Calculated properties

According to PBEsol, hexagonal NiAgIn in P6_3/mmc, hexagonal has a unit cell volume of 97.31 Å³, a number of formula units Z of 2 and a volume per atom of 16.22 Å³. According to HSE06, monoclinic Li2Al2Te3Se in C2, monoclinic has a unit cell volume of 450.3 Å³ and a number of formula units Z of 2. At the PBEsol level, orthorhombic BaSrCdF6 in Imm2, orthorhombic shows a volume of the unit cell (Z = 2) of 287.2 Å³. According to rev-vdW-DF2, orthorhombic ZrNiBi in Pmma, orthorhombic has a cell volume (6 atoms) of 132.7 Å³. According to PBEsol, tetragonal MgHg3S4 in I-42m, tetragonal has a unit cell volume of 393.6 Å³, a number of atoms in the cell of 16 and a volume per atom of 24.60 Å³. According to PET-OMat-S (machine-learned potential), orthorhombic Ba2CdP2 in Ibam, orthorhombic has a cell volume (20 atoms) of 627.7 Å³ and a volume per atom of 31.38 Å³. According to r²SCAN+rVV10, triclinic C28H16Br4N4 in P-1, triclinic has a conventional cell volume (Z = 1) of 601.6 Å³ and a volume per atom of 11.57 Å³. According to r²SCAN+rVV10, monoclinic DyBiBr6 in C2, monoclinic has a cell volume (16 atoms) of 555.8 Å³. According to PBE, monoclinic RuRh in P2/m, monoclinic has a volume of the unit cell (6 atoms) of 83.65 Å³ and a volume per atom of 13.94 Å³. At the HSE06 level, tetragonal Hf4Ni3Zn in P4/mmm, tetragonal shows a conventional cell volume (Z = 1) of 131.9 Å³. According to r²SCAN+U, tetragonal LaYMo2O8 in I-4, tetragonal has a unit cell volume of 319.2 Å³ and a number of formula units Z of 2. At the TPSS level, MnCu2Al Heusler alloy in Fm-3m, cubic shows a unit cell volume (16 atoms) of 202.5 Å³ and a volume per atom of 12.65 Å³.